DFT results

At the r2SCAN+U+rVV10 level, the potassium thallium chromium chloride KTl<sub>2</sub>CrCl<sub>6</sub> (P2<sub>1</sub>/c, #14) shows a unit cell volume of 548.2 Å³, a number of formula units Z of 2 and a volume per atom of 27.41 Å³.

At the DFT-PBEsol level, the cadmium mercury sulfide CdHgS<sub>2</sub> (P-4m2, #115) shows a unit cell volume of 100.5 Å³, a number of atoms in the cell of 4 and a volume per atom of 25.13 Å³.

According to revPBE, Si<sub>5</sub>Ge<sub>3</sub> (P-43m, #215) has a unit cell volume of 176.0 Å³ and a number of formula units Z of 1.

At the optPBE-vdW level, the platinum boride Pt<sub>2</sub>B (P6<sub>3</sub>/mmc, #194) shows a unit cell volume (Z = 2) of 79.27 Å³.

At the r2SCAN+U level, the magnesium palladium titanium oxide Mg<sub>3</sub>Pd<sub>5</sub>Ti<sub>3</sub>O<sub>19</sub> (P-1, #2) shows a unit cell volume of 669.6 Å³ and a number of atoms in the cell of 60.

At the MS0 level, Zr4Si2CN (P-3m1) shows a unit cell volume of 126.2 Å³ and a number of formula units Z of 1.

At the MACE-MPA-0 (machine-learned potential) level, CsZnI3 (C2/m) shows a unit cell volume of 981.2 Å³, a number of atoms in the cell of 20 and a volume per atom of 49.06 Å³.

According to DFT (LDA), Ge2SbGaTe5 (P3m1) has a unit cell volume of 243.3 Å³ and a number of formula units Z of 1.

According to r2SCAN+rVV10, the hafnium nickel silicide HfNi<sub>2</sub>Si<sub>2</sub> (I4/mmm, #139) has a unit cell volume (Z = 2) of 132.5 Å³ and a volume per atom of 13.25 Å³.

At the TM level, Hg<sub>2</sub>Pb<sub>3</sub>SeTe<sub>4</sub> (R-3m, #166) shows a unit cell volume (hexagonal axes, Z = 3) of 902.4 Å³.

At the DFT-PBE level, elpasolite caesium silver antimony chloride shows a unit cell volume of 1276 Å³, a number of formula units Z of 4 and a volume per atom of 31.89 Å³.

According to DFT-r2SCAN, L12 Pt<sub>3</sub>Mg has a unit cell volume (Z = 1) of 60.65 Å³ and a volume per atom of 15.16 Å³.

At the DFT-r2SCAN level, NbNi<sub>6</sub>Al intermetallic (P6<sub>3</sub>/mmc, #194) shows a unit cell volume of 183.4 Å³ and a number of atoms in the cell of 16.

According to DFT-PBEsol, the hafnium tin carbide Hf<sub>6</sub>SnC (R-3, #148) has a unit cell volume (hexagonal axes, Z = 3) of 471.0 Å³ and a volume per atom of 19.63 Å³.

At the DFT-PBEsol level, TlNaCdSnS4 (I-4) shows a unit cell volume (16 atoms) of 413.4 Å³ and a volume per atom of 25.84 Å³.

According to DFT-HSE06, BeSe (P63mc) has a unit cell volume of 136.6 Å³ and a number of atoms in the cell of 8.

At the DFT-r2SCAN level, V<sub>2</sub>RuHg intermetallic (P4/nmm, #129) shows a unit cell volume (Z = 2) of 125.2 Å³.

At the r2SCAN+D3(BJ) level, BiSeCl (bismuth selenide chloride) (Pmmn, #59) shows a unit cell volume (6 atoms) of 178.8 Å³.

According to r2SCAN+U, Ba2VSi2O8 (P4bm) has a unit cell volume (26 atoms) of 378.3 Å³ and a volume per atom of 14.55 Å³.

At the DFT-r2SCAN level, CdHg7S5Se3 (P3m1) shows a unit cell volume (16 atoms) of 437.8 Å³.

At the vdW-DF-cx level, Lu<sub>2</sub>Sc<sub>2</sub>O<sub>6</sub>H<sub>2</sub>Se (R-3m, #166) shows a unit cell volume (hexagonal axes, Z = 3) of 471.9 Å³.

At the MS0 level, HfGeSi<sub>2</sub>O<sub>8</sub> (Immm, #71) shows a unit cell volume (24 atoms) of 224.9 Å³.

At the r2SCAN+rVV10 level, the yttrium antimonide Y<sub>2</sub>Sb (P4/nmm, #129) shows a unit cell volume (Z = 2) of 168.4 Å³ and a volume per atom of 28.06 Å³.

At the DFT-r2SCAN level, Sc2Se3 (Immm) shows a unit cell volume of 245.1 Å³, a number of formula units Z of 2 and a volume per atom of 24.51 Å³.